DFT results

| crystal | symmetry | method | remark | top optical phonon [cm-1] |
|---|---|---|---|---|
| TaMoCN | Pmm2 | PET-OMat-S (machine-learned potential) | without LO-TO splitting | 675 |